Calculated properties

In the lab, PtS (cooperite, P42/mmc) shows a formation enthalpy of -81.6 kJ/mol, or -0.423 eV/atom. r²SCAN+rVV10 predicts that PtS in R-3m has an E_f of -0.31 eV per atom.
DFT-r2SCAN gives a neutral interstitial H atom (Hᵢ) in RbScCr₂O₈ in #12 (48-atom cell) a net spin magnetisation per cell of 1 Bohr magnetons and a largest atomic spin magnetic moment of 0.778 Bohr magnetons.
r²SCAN+rVV10 gives monolayer MoSe2 on ZrC(100) an unrelaxed W_sep of 0.574 J/m², a vertical distance between the monolayer and the surface of 3.14 Å, a work function Φ of the contact of 4.01 eV and a change in vacuum level upon adsorption of the 2D material of 0.152 eV.
DFT-r2SCAN gives Ba₂SrSn₂O₇ in #139 a CBM effective mass of 0.38 m_e.
HSE06 with spin–orbit coupling gives negative charge carriers (e⁻) in ordered Sr₀.₇₅Ca₀.₂₅SnO₃ in #6 an absolute Seebeck coefficient S(T = 300 K) at doping level N = 1e+18 cm⁻³ of -360 uV/K, an absolute Seebeck coefficient S(T = 300 K) at doping level N = 1e+19 cm⁻³ of -174 uV/K and an absolute Seebeck coefficient S(T = 300 K) at doping level N = 1e+20 cm⁻³ of -50 uV/K.
perturbation theory (r²SCAN) predicts that SrPt₂As₂ in #60 (temperature: 600, bands: hse06, carriers: electrons, doping: 19) has an AMSET input high-frequency relative permittivity of 15.4.
DFT-r2SCAN gives Pb₆Sb₆S₁₇ in #18 an energy separation between the two highest valence bands of 0.00 eV.
DFT-r2SCAN gives potassium indium diphosphate in #14 an In quadrupolar coupling magnitude of 56.8 MHz and a maximum indium nuclear quadrupole resonance (NQR) frequency of 9.40 MHz.